VWO5 [I4mm] (at 3 GPa) was studied in PBEsol, where its density of states within about 0.2 eV of the Fermi energy equals 0.302 states/eV per atom.

rock-salt hafnium carbide [Fm3̄m, no. 225] was studied in LDA, where its density of states within about 0.2 eV of the Fermi energy equals 0.146 states/eV per atom, its polarization-averaged intraband plasma energy equals 3.502 eV and its ρ_0λ averaged over transport directions equals 27.36 10⁻¹⁶ Ω m².